## LaY<sub>7</sub>Pd<sub>40</sub>Sn<sub>8</sub> in I4/mmm
DFT-r2SCAN results
cell volume: 2025 Å³
number of atoms in the cell: 112

## TlIn(SeO<sub>4</sub>)<sub>2</sub> in P321
DFT-r2SCAN results
cell volume: 195.4 Å³
number of formula units Z: 1
volume per atom: 16.28 Å³

## Li<sub>2</sub>O (dilithium oxide) in Fm-3m
r2SCAN+D3(BJ) results
cell volume: 96.21 Å³
number of atoms in the cell: 12

## CuHgFeS3 in C2
DFT-r2SCAN results
cell volume (24 atoms): 491.0 Å³